Simulation summary

r2SCAN+rVV10 predicts that KAs2BrCl6 (#46) has a cell volume V (40 atoms) of 1206 Å³.

PBEsol predicts that LiNbO3-type zinc metastannate has a cell volume V (hexagonal axes, Z = 6) of 338.6 Å³ and a volume per atom of 11.29 Å³.

r2SCAN+rVV10 gives the cadmium gallium tin arsenide CdGa2SnAs4 (#121) a cell volume V (Z = 2) of 401.8 Å³.

PBE predicts that TaVN2 (P3m1) has a cell volume V of 47.81 Å³, a number of formula units Z of 1 and a volume per atom of 11.95 Å³.

RPBE+D3 gives the indium gallium aluminum selenide InGaAl2Se6 (#1) a cell volume V of 263.3 Å³, a number of formula units Z of 1 and a volume per atom of 26.33 Å³.

HSE06 gives the magnesium zinc beryllium telluride Mg2ZnBeTe4 (#82) a cell volume V (Z = 2) of 470.2 Å³.

PBE+D3(BJ) predicts that Bi2Sc2Se3Te3 (Cm) has a cell volume V of 570.6 Å³ and a number of formula units Z of 2.

r2SCAN gives the Gd-Pd-Ga compound GdPd2Ga (#62) a cell volume V (Z = 4) of 295.7 Å³.

r2SCAN gives Ti2Ge3O10 (#1) a cell volume V (30 atoms) of 292.8 Å³.

PBEsol+D3 predicts that defect stannite zinc indium selenide (#121) has a cell volume V (Z = 2) of 357.5 Å³.

r2SCAN predicts that the yttrium platinum oxide Y2PtO5 (#71) has a cell volume V (Z = 2) of 211.4 Å³.

PBEsol gives ScInO3 (R-3) a cell volume V (hexagonal axes) of 365.3 Å³, a number of atoms in the cell of 30 and a volume per atom of 12.18 Å³.